Simulation summary

* MnLiP [No. 129]: r²SCAN+rVV10 cell volume V (Z = 2) 93.36 Å³
* AuK<sub>3</sub>Si<sub>4</sub> [No. 59]: r2SCAN meta-GGA cell volume V (16 atoms) 466.8 Å³
* FeSeO<sub>4</sub> (ferrous selenate) [No. 63]: CHGNet 0.3.0 (machine-learned potential) (remark: not the ground state; doubtful: it relaxed to a cell whose proportions differ from the given one's by over 8%) cell volume V 293.9 Å³, number of formula units Z 4
* AlGa<sub>2</sub>NSb<sub>2</sub> [No. 44]: HSE06 hybrid DFT cell volume V (12 atoms) 253.9 Å³